Simulation summary

According to r2SCAN + spin-orbit coupling, p-type conduction in triclinic C₃H₁₀CaCl₂N₂O₄ (space group P1̄) (remark: The holes are so heavy that they may hop rather than move in bands, which the calculation assumes) has a peak τ-scaled power factor σS²/τ at 300 K of 4.8 ×10¹⁰ W/(m K² s).

At the r2SCAN + spin-orbit coupling level, mobile electrons in orthorhombic AgAlSnS₄ (space group Imma) (remark: The undoped crystal's own electrons and holes change the coefficient by 10 μV/K or more up to 10¹⁸ per cm³ at 900 K, and the second set's often at heavier doping and lower temperature too. Those values hang on the gap, and on giving electrons and holes the same relaxation time. r2SCAN usually makes a gap too narrow. HSE06 gives these bands a gap of 1.41 eV) shows a peak τ-scaled power factor σS²/τ at 300 K of 4.3 ×10¹⁰ W/(m K² s), a peak τ-scaled power factor σS²/τ at 600 K of 15 ×10¹⁰ W/(m K² s) and a peak τ-scaled power factor σS²/τ at 900 K of 28 ×10¹⁰ W/(m K² s).